When hexagonal Cu2Sc3Zn3 (P-62m) is calculated with r²SCAN, the states at the Fermi level is 0.70 per eV per atom.